[r2SCAN+U] perovskite CoTmO3: integrated molar absorption coefficient of the strongest IR line = 569 km/mol per formula unit, total integrated infrared absorption intensity per unit volume = 70.01 km/mol per Å³, fraction of the total IR intensity in the strongest line = 16 %, ω_max(Γ) without LO-TO splitting = 686 1/cm